Simulation summary

- CuCrO2 (R-3m), temperature: 300, grain: 20, mass of: Cr, mass: 69.7: Boltzmann equation in r2SCAN+U, with Cr's mass set to 69.7 mean width of the phonons, as a share of their frequency, at 300 K by the Boltzmann equation in r2SCAN+U, with one element's mass changed 0.95 %, share of the lattice thermal conductivity that is tunnelling between modes at 300 K by the Boltzmann equation in r2SCAN+U, with one element's mass changed 0.20 %, share of the heat-carrying phonons' scattering that is by four-phonon collisions at 300 K by the Boltzmann equation in r2SCAN+U, with one element's mass changed 18.9 %, free path beyond which half of the heat is carried at 300 K by the Boltzmann equation in r2SCAN+U, with one element's mass changed 180.0 nm